When La2Ni5Zn5 in Pmmm is calculated with r²SCAN, the ΔHf is -0.32 eV/atom. We ran r²SCAN+rVV10 on K2MgI2Br2 in C2/m and found that its hole eff. mass (2° from c) is 0.56 m₀, its b-axis hole effective mass is 8.4 m₀ and its hole effective mass mh* at 2° from the (100) normal is 16 m₀.